At the GGA-PBEsol level, Co2Ba2OSe2F2 (I4/mmm, no. 139) (remark: another spin order may be lower) shows a magnetic moment per formula unit of 5.67 μB.

According to r²SCAN, AlScRb2Ge2 (P-4m2, no. 115) has a magnetic moment per formula unit of 0.00 μB.

According to r²SCAN, MnP-type RuP has a magnetic moment per formula unit of 0.00 μB.

At the LDA level, Rh2UGe2 (Fmmm, no. 69) shows a magnetic moment per formula unit of 0.00 μB.

According to HLE17, NiVO4 (P2/c) (remark: another spin order may be lower) has a magnetic moment per formula unit of 1.00 μB.

According to LDA, CuMgO2 (P3m1, no. 156) has a magnetic moment per formula unit of 0.22 μB.

At the r²SCAN+rVV10 level, Hf2Se5 (Pmm2, no. 25) shows a magnetic moment per formula unit of 0.00 μB.

According to r²SCAN, SnRuSc (P-62m, no. 189) has a magnetic moment per formula unit of 0.00 μB.

According to HSE06, AlRuLa2O6 (P4/mmm, no. 123) (remark: another spin order may be lower) has a magnetic moment per formula unit of 1.00 μB.

At the r²SCAN level, Tl2Cd4Hf6N3 (P-3m1, no. 164) shows a magnetic moment per formula unit of 0.00 μB.

At the MGGAC level, MnIn3Cd2S8 (R-3m, no. 166) (remark: another spin order may be lower) shows a magnetic moment per formula unit of 4.01 μB.

According to r²SCAN, NaDyF4 (P1) (remark: 4f moments left out) has a magnetic moment per formula unit of 0.00 μB.

According to rev-vdW-DF2, GaOCl (Pnnm, no. 58) has a magnetic moment per formula unit of 0.00 μB.

According to r²SCAN+rVV10, SbBO3 (P212121, no. 19) has a magnetic moment per formula unit of 0.00 μB.

At the AM05 level, Sr2CuN2O8 (C2/m) shows a magnetic moment per formula unit of 0.01 μB.

According to r²SCAN, rock-salt TmS (remark: other calculations of this phase find no net moment) has a magnetic moment per formula unit of 1.23 μB.